{"compound": "WPd8", "space_group": "I4/mmm", "method": "PET-OMat-S (machine-learned potential)", "unit cell volume [Å³]": 274.0, "number of formula units Z": 2}
{"compound": "ZnCTe2", "space_group": "R3m", "method": "LDA", "unit cell volume (hexagonal axes, Z = 3) [Å³]": 252.1, "volume per atom [Å³]": 21.01}
{"compound": "InGa2Te2", "space_group": "R3m", "method": "SG4", "unit cell volume (hexagonal axes) [Å³]": 378.8, "number of formula units Z": 3}
{"compound": "ZnAsP", "space_group": "Cm", "method": "PBEsol", "unit cell volume [Å³]": 102.9, "number of atoms in the cell": 6, "volume per atom [Å³]": 17.15}
{"compound": "CaZnHf2O6", "space_group": "R-3", "method": "r2SCAN", "unit cell volume (hexagonal axes, 60 atoms) [Å³]": 748.8}
{"compound": "AlPbO3", "space_group": "P-31m", "method": "PBEsol", "unit cell volume (Z = 2) [Å³]": 149.8}
{"compound": "Cd3MgS4", "space_group": "Cm", "method": "PET-OMat-S (machine-learned potential)", "unit cell volume (16 atoms) [Å³]": 406.0}
{"compound": "TaAsTe", "space_group": "Immm", "method": "r2SCAN", "unit cell volume [Å³]": 254.5, "number of formula units Z": 4, "volume per atom [Å³]": 21.21}
{"compound": "CuHg2GaSe4", "space_group": "I-42m", "method": "HSE06+D3", "unit cell volume [Å³]": 391.8, "number of formula units Z": 2}
{"compound": "BaSrSO", "space_group": "I-4m2", "method": "HSE06", "unit cell volume [Å³]": 401.1, "number of atoms in the cell": 16}
{"compound": "Gd2NBi", "space_group": "P4/nmm", "method": "r2SCAN", "unit cell volume [Å³]": 193.3, "number of formula units Z": 2, "volume per atom [Å³]": 24.16}
{"compound": "K3NaCu2As2", "space_group": "Pmm2", "method": "r2SCAN", "unit cell volume [Å³]": 418.7, "number of formula units Z": 2, "volume per atom [Å³]": 26.17}
{"compound": "SrCaTi2O6", "space_group": "P4mm", "method": "r2SCAN", "unit cell volume [Å³]": 117.6, "number of formula units Z": 1, "volume per atom [Å³]": 11.76}
{"compound": "Ag2AuSiS4", "space_group": "I-42m", "method": "r2SCAN", "unit cell volume [Å³]": 344.3, "number of atoms in the cell": 16, "volume per atom [Å³]": 21.52}
{"compound": "AgSe", "space_group": "F-43m", "method": "PBE+D4", "unit cell volume [Å³]": 205.1, "number of formula units Z": 4}
{"compound": "HgAsSb", "space_group": "P4/nmm", "method": "PBEsol", "unit cell volume (6 atoms) [Å³]": 145.7}
{"compound": "W2Mo2SeTe7", "space_group": "Cm", "method": "r2SCAN+rVV10", "unit cell volume [Å³]": 604.4, "number of formula units Z": 2, "volume per atom [Å³]": 25.18}
{"compound": "Hf2MoTiO8", "space_group": "Pm", "method": "PBEsol", "remark": "not the ground state", "unit cell volume (12 atoms) [Å³]": 129.0}
{"compound": "CrCu2ZnN", "space_group": "P4/mmm", "method": "PBEsol", "unit cell volume (5 atoms) [Å³]": 56.34, "volume per atom [Å³]": 11.27}
{"compound": "Ga3AlN4", "space_group": "P6_3mc", "method": "r2SCAN", "unit cell volume [Å³]": 178.1, "number of formula units Z": 2, "volume per atom [Å³]": 11.13}
{"compound": "indium metal (In)", "space_group": "Pmmm", "method": "r2SCAN+rVV10", "unit cell volume [Å³]": 1536, "number of atoms in the cell": 57}
{"compound": "InB3N3P", "space_group": "R3m", "method": "GFN1-xTB (tight binding)", "unit cell volume (hexagonal axes) [Å³]": 241.5, "number of formula units Z": 3}
{"compound": "Ta3NbW4", "space_group": "I4mm", "method": "MS0", "unit cell volume [Å³]": 263.6, "number of formula units Z": 2}
{"compound": "tetragonal CsPb2Br5", "method": "vdW-DF2", "unit cell volume (Z = 4) [Å³]": 1205}